With r²SCAN+rVV10, we obtain for C15H7FO2 (P-1, triclinic) a mean Bader charge (C) of 0.16 e, a mean Bader charge (H) of 0.09 e, a mean Bader charge (O) of -1.18 e and a mean Bader charge (F) of -0.69 e.
With DFT-r2SCAN, we obtain for Zr3PbO (Cmcm) a resistivity times mean free path along worst axis of 27.7 ×10⁻¹⁶ Ω m².
Calculations on Nb2O2F3 (110) (C2/c, monoclinic) (F termination above F, Nb and O) with DFT-r2SCAN yield a surface energy of 1.16 J/m2.
Calculations on Rb4SiSe4 (P42/nmc) with r²SCAN+rVV10 yield a distance to the next valence band of 0.00 eV.
With DFT-r2SCAN, we obtain for SrSeO4 (I41/amd) a field gradient Vzz (Sr) of -3.34 ×10²¹ V/m², a field gradient's asymmetry (Sr) of 0.00, a quadrupole coupling size (Sr) of 24.6 MHz, a highest NQR line (Sr) of 4.10 MHz, a field gradient Vzz (Se) of -0.78 ×10²¹ V/m² and a field gradient's asymmetry (Se) of 0.00.
With r²SCAN+U, we obtain for Li2CuCdF6 (C2/c, monoclinic) a quadrupole coupling size (Cu) of 141 MHz, a highest NQR line (Cu) of 71.6 MHz, a field gradient Vzz (Cd) of 7.71 ×10²¹ V/m² and a field gradient's asymmetry (Cd) of 0.01.
With DFT-HSE06, we obtain for CuSc5Se4 (I4/m, tetragonal) a theoretical band gap of 0.00 eV.
With SevenNet-l3i5 (machine-learned potential), we obtain for Pt6Zn2Pb3Sb (Pm, monoclinic) (remark: doubtful: it relaxed to a cell whose proportions differ from the given one's by over 8%) a volume of 20.5 Å³/atom.
Calculations on Mg2V3O8 (C2/m) (at 300 K) with r²SCAN+U yield a cubic forces at classical thermal displacements percent of harmonic of 15, a four phonon percent of heat carrying phonons scattering of 5 and a tunnelling percent of conductivity of 9.
With DFT-r2SCAN, we obtain for SrMg4AsP7 (P1, triclinic) a mean electron mass of 0.40 m_e.
Calculations on Bi2Te3 (Immm) with HSE06+D3 yield a net moment of 0.00 μB/atom.
With r²SCAN + spin-orbit coupling, we obtain for electrons in Ba3ZrTi2O9 (P-3m1) a highest power factor over relaxation time (300 K) of 27 ×10¹⁰ W/(m K² s), a highest power factor over relaxation time (600 K) of 66 ×10¹⁰ W/(m K² s) and a highest power factor over relaxation time (900 K) of 95 ×10¹⁰ W/(m K² s).
With DFT-r2SCAN, we obtain for L12 Mn3Ge (Pm-3m, cubic) an energy of formation of -0.13 eV/atom.
Calculations on IrSi64 (R-3m, rhombohedral) with DFT-r2SCAN yield a net moment of 0.00 μB/atom.
With r²SCAN+rVV10, we obtain for Ba2SmInS5 (Cmc21, orthorhombic) a distance to the next valence band of 0.00 eV.
Calculations on Cu_Ge in CuGeAsS (R3m, rhombohedral) with r²SCAN with HSE06 band edges (remark: further charges may be stable) yield a unpaired electrons (charge -1) of 0.00 and a unpaired electrons (charge -2) of 1.